TaRuIrAl (Pmmm) was studied in PBEsol+DMFT, where its linear specific heat coefficient γ equals 4.432 mJ/(mol K²). B₂GaRh₂ (I4/mmm) was studied in PBEsol+DMFT, where its linear specific heat coefficient γ equals 4.145 mJ/(mol K²). PtTe₆V₂ (C2/m) was studied in PBEsol+DMFT, where its linear specific heat coefficient γ equals 30.051 mJ/(mol K²). the IrNiO₄(001) surface (P2/c) (film 10.0 angstroms in thickness) was studied in PBEsol+DMFT, where its linear specific heat coefficient γ equals 38.196 mJ/(mol K²). Within PBEsol+DMFT, the Co₈Ir(001) surface (I4/mmm) (film 5.3 angstroms in thickness) is found to have a linear specific heat coefficient γ of 196.29 mJ/(mol K²). Within PBEsol+DMFT, Ga₅PdSc (P4/mmm) is found to have a linear specific heat coefficient γ of 5.425 mJ/(mol K²). Within PBEsol+DMFT, the (10-10) surface of beta-Nb2C (P-31m) (6.2 Å film) is found to have a linear specific heat coefficient γ of 2.685 mJ/(mol K²). NiPrRhSbSn (P4/nmm) was studied in PBEsol+DMFT, where its linear specific heat coefficient γ equals 7.270 mJ/(mol K²). Within PBEsol+DMFT, Ta2MoWPt2Al10 (Fmm2) (at 5 GPa) is found to have a linear specific heat coefficient γ of 14.86 mJ/(mol K²). Within PBEsol+DMFT, the MgNi₂Zr(010) surface (Amm2) (film 6.7 angstroms in thickness) is found to have a linear specific heat coefficient γ of 10.732 mJ/(mol K²). In experiments on Nb0.5V0.5 (alloy, Im-3m), the Sommerfeld coefficient is 8.16 mJ/(mol K²). NbV (Imma) was studied in PBEsol+DMFT, where its linear specific heat coefficient γ equals 10.604 mJ/(mol K²). Within PBEsol+DMFT, the (110) surface of Ru2PtCuAl2 (P4/mmm) (4.3 Å film) is found to have a linear specific heat coefficient γ of 19.752 mJ/(mol K²). Mo₃N (R3̄c) was studied in PBEsol+DMFT, where its linear specific heat coefficient γ equals 8.088 mJ/(mol K²). Within PBEsol+DMFT, Fe₃Se₄ (P6₃/m) (at the lattice parameters of Ti₃Se₄) is found to have a linear specific heat coefficient γ of 64.421 mJ/(mol K²). Within PBEsol+DMFT, C₃SiTaTi (P3m1) is found to have a linear specific heat coefficient γ of 5.946 mJ/(mol K²). Within PBEsol+DMFT, Ni₃Pt₂ (R3̄m) is found to have a linear specific heat coefficient γ of 62.45 mJ/(mol K²). Within PBEsol+DMFT, a slab cut parallel to the (111) plane of In₂NTi₆ (thickness t ≈ 10 Å (ordered-cell indices), Fe substitution at the outermost In sites) is found to have a linear specific heat coefficient γ of 44.946 mJ/(mol K²). Within PBEsol+DMFT, the InRuSc(101̄0) surface (P6̄2m) (film 10.9 angstroms in thickness) is found to have a linear specific heat coefficient γ of 5.016 mJ/(mol K²). Sc3PdAg2 (P4/mmm) was studied in PBEsol+DMFT, where its linear specific heat coefficient γ equals 12.180 mJ/(mol K²). Within PBEsol+DMFT, CoPdSi (P4/nmm) is found to have a linear specific heat coefficient γ of 7.119 mJ/(mol K²). the AgCuOTe(100) surface (P4/nmm) (film 5.6 angstroms in thickness) was studied in PBEsol+DMFT, where its linear specific heat coefficient γ equals 21.856 mJ/(mol K²). Within PBEsol+DMFT, Ir₃Ni (Pmmm) is found to have a linear specific heat coefficient γ of 11.540 mJ/(mol K²). Al₅CoCuPt (P4mm) was studied in PBEsol+DMFT, where its linear specific heat coefficient γ equals 14.792 mJ/(mol K²). Within PBEsol+DMFT, Sn2TiS3Te3 (P3m1) (on the lattice of Sn2ZrS3Te3) is found to have a linear specific heat coefficient γ of 4.338 mJ/(mol K²). As measured, Co2B (I4/mcm) at ambient pressure has a Sommerfeld coefficient of 13.401 mJ/(mol K²). Within PBEsol+DMFT, Co2B (I4/mcm) (at 7.5 GPa) is found to have a linear specific heat coefficient γ of 31.38 mJ/(mol K²). Within PBEsol+DMFT, MnNb₂ (I4/mcm) is found to have a linear specific heat coefficient γ of 14.445 mJ/(mol K²). Within PBEsol+DMFT, S₂Se₆V₃W (P3m1) is found to have a linear specific heat coefficient γ of 45.62 mJ/(mol K²). Within PBEsol+DMFT, CoNiTiZn (I4̄m2) is found to have a linear specific heat coefficient γ of 7.096 mJ/(mol K²). Al₂Fe₃Ga (P4/mmm) (biaxial ε∥ = -2.4%, (001) plane) was studied in PBEsol+DMFT, where its linear specific heat coefficient γ equals 34.992 mJ/(mol K²). Within PBEsol+DMFT, a slab cut parallel to the (101̄0) plane of SnTi₂ (≈8 Å thick, Sn → Ga substitution at the outermost Sn sites) is found to have a linear specific heat coefficient γ of 16.641 mJ/(mol K²). Within PBEsol+DMFT, WVSe3Te (P3m1) (on the lattice of WMoSe3Te) is found to have a linear specific heat coefficient γ of 20.508 mJ/(mol K²). Within PBEsol+DMFT, FeMnTi₂ (P4/mmm) (ordered P4/mmm structure with 67% unlike-atom pairs) is found to have a linear specific heat coefficient γ of 11.044 mJ/(mol K²).